First-principles data

crystal & space group & system & method & remark & result \\
\hline
zirconium disulfide & - & vanadium dopant on a Zr site in a sheet, x_V = 25% & DFT-HSE06 & - & ionization energy 6.7 eV \\
(110) tetragonal SrGeN$_2$ surface & I-42d & - & DFT-r2SCAN & - & surface ionization energy 4.2 eV \\
(211) cubic perovskite strontium metasilicate surface & - & outermost layer a half layer of O, subsurface SrSiO, from the bulk band edges & DFT-r2SCAN & - & surface ionization energy 6.3 eV \\
rhombohedral Pt$_3$TeSe$_5$ & R3 & two-dimensional crystal, layer number N = 1 & HSE06+D3(BJ) & doubtful & surface ionization energy 6.0 eV \\